{"formula": "Ba₃Se₂Te", "sg": "P3̄m1", "xc": "r²SCAN", "unit cell volume (6 atoms) [Å³]": 234.0}
{"formula": "HfGeSi2O8", "sg": "I-4m2", "xc": "MACE-MPA-0+D3(BJ) (machine-learned potential)", "unit cell volume (24 atoms) [Å³]": 242.5}
{"formula": "LiCa₆Co(SeO₃)₈", "sg": "I4̄", "xc": "r2SCAN+U", "unit cell volume [Å³]": 1279, "number of formula units Z": 2, "volume per atom [Å³]": 15.99}
{"formula": "Cr₃Mn₃O₈", "sg": "P1̄", "xc": "PBE+U", "unit cell volume (14 atoms) [Å³]": 159.6}